DFT results

- AlBa₂Se₅Y (space group P1̄): DFT (r2SCAN) r²SCAN bandgap excluding SOC 2.11 eV
- K₄O₅Se₂V₂ (space group C2/m): r2SCAN shifted to the HSE06 gap n(589 nm) nearly ⊥ ab 1.93, refractive index for 589 nm light polarised parallel to the b-axis 1.98, real part of the refractive index at 589 nm with the electric field 5° off the a axis 2.54